First-principles data

HfS<sub>2</sub> (P6<sub>3</sub>/mmc), n-type carriers
functional: r²SCAN+SOC
Seebeck coefficient at 300 K (doping 1e+18 per cm³): -548 μV/K
Seebeck coefficient at 300 K (doping 1e+19 per cm³): -352 μV/K
Seebeck coefficient at 300 K (doping 1e+20 per cm³): -168 μV/K
Seebeck coefficient at 300 K (doping 1e+21 per cm³): -49 μV/K

Tb<sub>2</sub>SbO<sub>2</sub> (I4/mmm)
functional: r²SCAN, with independent particles
film's extinction coefficient k at 365 nm: 0.58
film's refractive index n at 365 nm: 2.83

AlZnSr (Cmce)
functional: DFT-r2SCAN
resistivity times mean free path along worst axis: 20.4 ×10⁻¹⁶ Ω m²

NpInCsBr<sub>6</sub> (P312)
functional: r²SCAN+rVV10
electron density of states mass: 19 m_e
effective density of conduction states at 300 K: 2.1e+21 per cm³
distance to the next conduction band of its spin: 0.02 eV
hole mass: 9.8 m_e
hole density of states mass: 7.4 m_e
effective density of valence states at 300 K: 5e+20 per cm³

Ga<sub>2</sub>CaAs<sub>2</sub> (10-14) (R-3m), top layer Ga, then CaAs<sub>2</sub>, from the bulk band edges
functional: DFT-HSE06
surface ionization energy: 3.20 eV

MoInAgO<sub>5</sub> (C2/c)
functional: DFT-r2SCAN
energy above hull: 79 meV/atom
cohesive energy: 4.74 eV/atom
density: 5.55 g/cm³

Zn<sub>2</sub>OSe (I-42d)
functional: DFT-r2SCAN
elastic constant (C11): 122 GPa
elastic constant (C12): 82.8 GPa
elastic constant (C13): 86.4 GPa
elastic constant (C33): 130 GPa
elastic constant (C44): 57.2 GPa
elastic constant (C66): 43.9 GPa

CaCdSi2N4 (I-4)
functional: DFT-HSE06
magnetic moment: 0.00 μB per atom

AuCNS (R3m)
functional: HLE17
electron effective mass: 0.66 electron masses

Mg3Te2S (Cc), at 1.5 GPa
functional: DFT-r2SCAN
longest distance from Te to its first shell of neighbours: 2.777 Å
change in volume: -3.173 %

Zn2Ga3Al (Cmmm)
functional: DFT-r2SCAN
volume: 16.9 Å³ per atom

MgBiO<sub>3</sub> (Pnma)
functional: HSE06+SOC
undoped Seebeck coefficient (a, 300 K): 8 μV/K
undoped Seebeck coefficient (a, 600 K): 11 μV/K
undoped Seebeck coefficient (a, 900 K): 15 μV/K
undoped Seebeck coefficient (b, 300 K): -1 μV/K
undoped Seebeck coefficient (b, 600 K): 6 μV/K
undoped Seebeck coefficient (b, 900 K): 10 μV/K

BiCu<sub>5</sub>Y<sub>12</sub> (Immm)
functional: DFT-r2SCAN
density: 5.59 g/cm³

V<sub>8</sub>LiO<sub>14</sub> (Pm)
functional: DFT-r2SCAN
remark: the magnetic order is undecided
magnetic moment: 0.09 μB per atom

amorphous La0.6Nb0.4O1.9 on GaN
functional: r²SCAN with hybrid band edges
remark: a learned potential made the glass
hole barrier: 0.803 eV

Sr2CaAl2As4 (C2/m)
functional: r²SCAN+SOC
remark: The undoped crystal's own electrons and holes change the coefficient by 10 μV/K or more up to 10¹⁸ per cm³ at 600 K and up to 10¹⁹ at 900 K, and the second set's often at heavier doping and lower temperature too. Those values, of which some even have their sign reversed, hang on the gap, and on giving electrons and holes the same relaxation time. r2SCAN usually makes a gap too narrow. HSE06 gives these bands a gap of 0.78 eV
undoped conductivity over relaxation time (best conducting, 300 K): 9.4e-05 ×10¹⁸ per Ω m s
undoped conductivity over relaxation time (best conducting, 600 K): 0.058 ×10¹⁸ per Ω m s
undoped conductivity over relaxation time (best conducting, 900 K): 0.68 ×10¹⁸ per Ω m s
undoped conductivity over relaxation time (second, 300 K): 5.2e-05 ×10¹⁸ per Ω m s
undoped conductivity over relaxation time (second, 600 K): 0.029 ×10¹⁸ per Ω m s
undoped conductivity over relaxation time (second, 900 K): 0.29 ×10¹⁸ per Ω m s

AlNi<sub>2</sub>Sc (221) (Fm-3m), no spin
functional: DFT-r2SCAN
work function: 3.60 eV

CsCl-type CdGd
functional: DFT-r2SCAN
permittivity at 633 nm (ε1): -4.1
permittivity at 633 nm (ε2): 18

Mn<sub>2</sub>EuCa<sub>3</sub>O<sub>8</sub> (P4mm)
functional: r²SCAN+U
electrons per atom (filled shells, O 2p): 5.1
band centre from the Fermi level (filled shells, O 2p): -3.68 eV

Hf<sub>2</sub>As<sub>2</sub>O<sub>12</sub>S (010) (Cc), top layer half a layer of Hf, then O, 3 O, 2 O, 2 O, AsS, 3 O and O
functional: DFT-r2SCAN
filled surface states above valence top: 1.09 eV
empty surface states below conduction bottom: 1.14 eV
tensile surface stress averaged over directions: 0.2 N/m

thiospinel Cr<sub>2</sub>CuS<sub>4</sub> (210)
functional: DFT-r2SCAN
surface energy: 0.93 J/m²

Sn<sub>2</sub>CdMgRb<sub>4</sub> (C2/m)
functional: DFT-r2SCAN
hole mass (along b): 0.74 m_e
hole mass (at 21° from the normal to the ab plane): 1.4 m_e
hole mass (at 16° from [10−1]): 3.9 m_e

YZr4N6 (Cmcm), (130) surface
functional: DFT-r2SCAN
work function: 2.14 eV

1T-NbTe2 (P-3m1), sheet, 4 layers
functional: DFT-r2SCAN
work function: 4.72 eV